Computed values

At the PET-OMat-S (machine-learned potential) level, Fe$_2$PdPt [No. 139] shows a volume of the conventional unit cell of 104.4 Å³ and a number of atoms in the cell of 8.
At the MACE-MPA-0 (machine-learned potential) level, Co$_8$Sn$_4$Ti$_3$V [No. 221] shows a volume of the conventional unit cell of 220.6 Å³ and a number of formula units Z of 1.
According to r²SCAN+rVV10, I$_4$LiMn [No. 14] has a volume of the conventional unit cell of 776.2 Å³ and a number of formula units Z of 4.
According to DFT-r2SCAN, TaTc [No. 221] has a volume of the conventional unit cell of 31.88 Å³ and a number of atoms in the cell of 2.
At the SevenNet-l3i5 (machine-learned potential) level, AgNi$_2$Sn [No. 225] shows a volume of the conventional unit cell of 238.2 Å³ and a number of atoms in the cell of 16.
According to DFT-PBE, NiPSc [No. 62] has a volume of the conventional unit cell (Z = 4) of 167.9 Å³.
At the DFT-PBEsol level, FeNiO$_5$Ti [No. 38] shows a volume of the conventional unit cell (32 atoms) of 328.0 Å³.
At the DFT-PBEsol level, Li3SbS3 [R-3] shows a volume of the conventional unit cell (hexagonal axes) of 820.3 Å³, a number of formula units Z of 6 and a volume per atom of 19.53 Å³.
According to DFT-r2SCAN, Li2Mo4O13 [P-1] has a volume of the conventional unit cell of 751.3 Å³ and a number of atoms in the cell of 57.
At the DFT-HSE06 level, BiCs$_4$O$_6$Pb$_2$Tl [No. 4] shows a volume of the conventional unit cell of 789.3 Å³ and a number of atoms in the cell of 28.
According to DFT-r2SCAN, Ir$_3$La$_2$Pb$_5$ [No. 72] has a volume of the conventional unit cell of 988.8 Å³ and a number of formula units Z of 4.
According to DFT-PBEsol, Ag2InGaGeO6 [C2] has a volume of the conventional unit cell (Z = 2) of 299.2 Å³ and a volume per atom of 13.60 Å³.
At the LAK level, BaO$_6$PbTi$_2$ [No. 123] shows a volume of the conventional unit cell (Z = 1) of 128.4 Å³.
At the DFT-r2SCAN level, AgAuBa$_2$Pb$_{12}$ [No. 139] shows a volume of the conventional unit cell (32 atoms) of 1076 Å³.
According to DFT-HSE06, STe$_5$ [No. 5] has a volume of the conventional unit cell of 426.2 Å³ and a number of atoms in the cell of 12.
At the DFT-r2SCAN level, AsO$_{33}$Ta$_{12}$ [No. 5] shows a volume of the conventional unit cell of 1258 Å³, a number of formula units Z of 2 and a volume per atom of 13.67 Å³.
At the MS0 level, Al$_4$BaO$_8$Sr [No. 1] shows a volume of the conventional unit cell of 202.7 Å³, a number of atoms in the cell of 14 and a volume per atom of 14.48 Å³.
At the r²SCAN+U+rVV10 level, Ra2MnNbO6 [I4/mmm] shows a volume of the conventional unit cell (Z = 2) of 279.0 Å³.
At the GFN1-xTB (tight binding) level, SiC [P63/mmc] shows a volume of the conventional unit cell (4 atoms) of 38.25 Å³.
According to DFT-r2SCAN, AgLi$_2$O$_4$Si [No. 15] has a volume of the conventional unit cell (Z = 4) of 355.2 Å³.
At the r²SCAN+U level, CuF$_6$Fe [No. 14] shows a volume of the conventional unit cell of 189.4 Å³, a number of formula units Z of 2 and a volume per atom of 11.84 Å³.
At the DFT-r2SCAN level, Fe$_2$Ni$_4$PdPt [No. 123] shows a volume of the conventional unit cell of 97.45 Å³ and a number of atoms in the cell of 8.
At the PET-MAD-S 1.6 (machine-learned potential) level, Pt$_4$Ti$_3$ [No. 139] shows a volume of the conventional unit cell (Z = 2) of 223.7 Å³.
At the r²SCAN+rVV10 level, Br$_7$K$_2$Pu$_2$ [No. 65] shows a volume of the conventional unit cell of 776.4 Å³ and a number of formula units Z of 2.
According to r²SCANh, cadmium titanium oxide (CdTiO$_3$) [No. 26] has a volume of the conventional unit cell of 218.4 Å³ and a number of formula units Z of 4.
At the DFT-PBEsol level, Ge$_3$PbSi$_2$ [No. 20] shows a volume of the conventional unit cell (Z = 4) of 579.1 Å³.
According to DFT (LDA), δ′-dititanium nitride [No. 141] has a volume of the conventional unit cell (12 atoms) of 144.5 Å³ and a volume per atom of 12.05 Å³.
At the MACE-MPA-0 (machine-learned potential) level, Al2AsBi [P3m1] shows a volume of the conventional unit cell (4 atoms) of 111.7 Å³.
According to DFT-HSE06, Br$_4$Cs$_3$Fr [No. 65] has a volume of the conventional unit cell of 807.1 Å³ and a number of atoms in the cell of 16.
According to DFT (LDA), AsIn$_6$P$_2$Sb$_3$ [No. 156] has a volume of the conventional unit cell (12 atoms) of 350.8 Å³.
At the DFT-PBE level, N$_8$Sn$_3$Zr$_3$ [No. 166] shows a volume of the conventional unit cell (hexagonal axes, 42 atoms) of 587.8 Å³ and a volume per atom of 14.00 Å³.
According to DFT-PBE, ordered Ge$_{1.5}$Si$_{1.5}$N$_4$ [No. 6] has a volume of the conventional unit cell of 162.6 Å³ and a number of atoms in the cell of 14.